First-principles data

crystal & symmetry & functional & remark & result \\
\hline
tetragonal CaYMn$_4$Ge$_4$ & P4/mmm, #123 & r²SCAN & - & ρ 5.74 g/cm^3; ΔE vs. competing phases 1 meV atom⁻¹; cohesive energy of the solid 4.01 eV atom⁻¹; electronic density of states at the Fermi level N(E$_F$) 0.28 per eV per atom \\
Pb3AsF3 & P3m1 & rev-vdW-DF2 & - & ρ 7.89 g/cm^3; ΔE vs. competing phases 75 meV atom⁻¹ \\
orthorhombic LiFe$_3$Ni$_3$SiP$_3$ & Amm2, #38 & r²SCAN & - & ρ 5.98 g/cm^3; ΔE vs. competing phases 38 meV atom⁻¹; cohesive energy of the solid 4.51 eV atom⁻¹; electronic density of states at the Fermi level N(E$_F$) 0.48 per eV per atom \\
trigonal NaIn$_7$Sb$_7$ & P$\bar{3}$m1, #164 & r²SCAN+rVV10 & - & ρ 5.47 g/cm^3; ΔE vs. competing phases 33 meV atom⁻¹; cohesive energy of the solid 2.82 eV atom⁻¹; electronic density of states at the Fermi level N(E$_F$) 0.13 per eV per atom \\
orthorhombic Zr$_5$Pt$_2$In$_4$ & Pnnm, #58 & r²SCAN & - & ρ 9.40 g/cm^3; ΔE vs. competing phases 9 meV atom⁻¹; cohesive energy of the solid 5.21 eV atom⁻¹; electronic density of states at the Fermi level N(E$_F$) 0.51 per eV per atom \\
amorphous Ta–Ge–Ti–O (24.6 at.% Ta, 2.6 at.% Ge, 2 at.% Ti and 70.8 at.% O) & - & r²SCAN+rVV10 & a learned potential made the glass & mass density 7.121 g/cm^3; elastic modulus 91.300 GPa; mean cation coordination number 5.540; average bond length 1.943 Å; formation energy per atom (E$_{form}$) -2.931 eV atom⁻¹ \\
double perovskite Ba$_2$MgWO$_6$ & Fm$\bar{3}$m, #225 & GGA-PBEsol & - & ρ 7.32 g/cm^3; ΔE vs. competing phases -59 meV atom⁻¹ \\
orthorhombic La$_3$AsO$_6$ & Cmc2$_1$, #36 & r²SCAN & - & ρ 5.75 g/cm^3 \\
amorphous Mo55B17Ta17Co11 & - & r²SCAN & a learned potential made the glass & mass density 10.80 g/cm^3; average CN 12.2; average bond length 2.734 Å; formation energy per atom (E$_{form}$) 0.0690 eV atom⁻¹ \\
monoclinic Dy$_2$MgTiO$_6$ & P2$_1$/c, #14 & PBE0 & - & ρ 7.31 g/cm^3; ΔE vs. competing phases 9 meV atom⁻¹ \\
amorphous GeTeSe (atomic ratio Ge:Te:Se = 10:63:27) & - & r²SCAN+rVV10 & a learned potential made the glass & mass density 5.243 g/cm^3; elastic modulus 18.216 GPa; average CN 2.390; average bond length 2.659 Å; formation energy per atom (E$_{form}$) 0.030 eV atom⁻¹ \\
tetragonal Cd$_4$Te$_3$I$_2$ & I$\bar{4}$m2, #119 & rev-vdW-DF2 & - & ρ 5.36 g/cm^3; ΔE vs. competing phases 9 meV atom⁻¹ \\